{"formula": "RbMnCl3", "sg": "Pm-3m", "xc": "r2SCAN+U", "volume of the conventional unit cell [Å³]": 130.4, "number of atoms in the cell": 5}
{"formula": "ZnCu5", "sg": "P4/mmm", "xc": "PET-MAD-S 1.6 (machine-learned potential)", "volume of the conventional unit cell [Å³]": 70.84, "number of atoms in the cell": 6, "volume per atom [Å³]": 11.81}
{"formula": "YCd4", "sg": "Imma", "xc": "r2SCAN+rVV10", "volume of the conventional unit cell (Z = 4) [Å³]": 454.8}
{"formula": "FeCoNiZn", "sg": "F-43m", "xc": "r²SCAN", "volume of the conventional unit cell [Å³]": 183.7, "number of formula units Z": 4}
{"formula": "Ba2OPo", "sg": "P4/nmm", "xc": "r2SCAN+D4", "volume of the conventional unit cell (Z = 2) [Å³]": 264.7, "volume per atom [Å³]": 33.08}
{"formula": "SrMgGa4", "sg": "P6/mmm", "xc": "r²SCAN", "volume of the conventional unit cell (Z = 1) [Å³]": 127.5}
{"formula": "Ti3VSi4", "sg": "Pmmm", "xc": "GGA-PBEsol", "volume of the conventional unit cell (8 atoms) [Å³]": 110.1}
{"formula": "Ba4SiGeTe8", "sg": "Pm", "xc": "r²SCAN", "volume of the conventional unit cell [Å³]": 540.1, "number of formula units Z": 1, "volume per atom [Å³]": 38.58}
{"formula": "TiCrN2", "sg": "R-3m", "xc": "GGA-PBEsol", "volume of the conventional unit cell (hexagonal axes) [Å³]": 106.2, "number of atoms in the cell": 12}
{"formula": "HfV2SSe5", "sg": "P3m1", "xc": "rVV10", "volume of the conventional unit cell (Z = 1) [Å³]": 199.1, "volume per atom [Å³]": 22.12}
{"formula": "W2IrNi", "sg": "P4/mmm", "xc": "GGA-PBEsol", "volume of the conventional unit cell [Å³]": 55.55, "number of formula units Z": 1, "volume per atom [Å³]": 13.89}
{"formula": "cesium selenate (Cs2SeO4)", "sg": "Pnma", "xc": "HSE", "volume of the conventional unit cell (Z = 4) [Å³]": 632.0}
{"formula": "Er3Ni2Al2Si2", "sg": "Amm2", "xc": "r²SCAN", "volume of the conventional unit cell (18 atoms) [Å³]": 337.7}
{"formula": "Na2ErI4F", "sg": "Immm", "xc": "r²SCAN", "volume of the conventional unit cell [Å³]": 599.4, "number of atoms in the cell": 16}
{"formula": "Cs3Nb2AsSe11", "sg": "Cc", "xc": "GGA-PBEsol", "volume of the conventional unit cell [Å³]": 2094, "number of atoms in the cell": 68}
{"formula": "In4(P2S6)3", "sg": "P21/c", "xc": "r²SCAN", "volume of the conventional unit cell [Å³]": 1332, "number of formula units Z": 2}
{"formula": "YHg", "sg": "Pm-3m", "xc": "GGA-PBEsol", "volume of the conventional unit cell [Å³]": 49.27, "number of formula units Z": 1, "volume per atom [Å³]": 24.63}
{"formula": "LaNdH6", "sg": "R-3m", "xc": "LDA", "volume of the conventional unit cell (hexagonal axes) [Å³]": 230.9, "number of formula units Z": 3, "volume per atom [Å³]": 9.622}
{"formula": "HfSi7", "sg": "Fm-3m", "xc": "rev-vdW-DF2", "volume of the conventional unit cell [Å³]": 491.9, "number of atoms in the cell": 32}
{"formula": "rock-salt tin arsenide", "sg": "Fm-3m", "xc": "PET-OMat-S (machine-learned potential)", "volume of the conventional unit cell (8 atoms) [Å³]": 194.8}
{"formula": "Cs2KCrBrCl5", "sg": "I4mm", "xc": "SevenNet-l3i5 (machine-learned potential)", "volume of the conventional unit cell [Å³]": 652.8, "number of atoms in the cell": 20}
{"formula": "MgBeC", "sg": "R3m", "xc": "vdW-DF3-opt2", "volume of the conventional unit cell (hexagonal axes) [Å³]": 94.23, "number of formula units Z": 3, "volume per atom [Å³]": 10.47}
{"formula": "NiAg2Si", "sg": "I-4m2", "xc": "PET-OMat-S (machine-learned potential)", "volume of the conventional unit cell (Z = 2) [Å³]": 118.0}
{"formula": "Co6ZnGaGe4", "sg": "P6/mmm", "xc": "PET-OMat-S (machine-learned potential)", "volume of the conventional unit cell [Å³]": 167.8, "number of atoms in the cell": 12}